Calculated properties

[PET-OMAD-S (machine-learned potential)] Cd5SnS4Se2 in P-3m1: cell volume = 254.3 Å³, number of formula units Z = 1, volume per atom = 21.20 Å³
[DFT (PBEsol)] PbHfO3 in P4mm, tetragonal: cell volume = 70.05 Å³, number of atoms in the cell = 5
[DFT (r2SCAN)] LaMgGa in P-62m, hexagonal: unit cell volume = 230.5 Å³, number of formula units Z = 3
[DFT (r2SCAN)] RbU2O6 in Ima2, orthorhombic: volume of the unit cell (Z = 4) = 662.0 Å³
[DFT (r2SCAN)] Sr2HfZrO6 in Pmm2, orthorhombic (remark: doubtful): unit-cell volume = 140.6 Å³, number of formula units Z = 1
[r²SCAN+U] MnFe2O4 in P3m1, trigonal: unit cell volume = 163.5 Å³, number of atoms in the cell = 14
[DFT (PBEsol)] RuPd2NiGe2 in P4/nmm: unit-cell volume = 169.9 Å³, number of formula units Z = 2
[DFT (PBEsol)] Ti2NbCN2 in P-3m1, trigonal: volume of the conventional unit cell (6 atoms) = 59.46 Å³
[SCAN] VFe2Al in Fm-3m: unit cell volume = 179.4 Å³, number of formula units Z = 4
[rVV10] C6H6INO in P21: unit cell volume = 339.6 Å³, number of formula units Z = 2
[N12] YNi in P2_1/m, monoclinic: cell volume = 78.32 Å³, number of formula units Z = 2
[vdW-DF2] Cd6MgMnS4Se4 in P2/m, monoclinic: conventional cell volume (Z = 1) = 376.3 Å³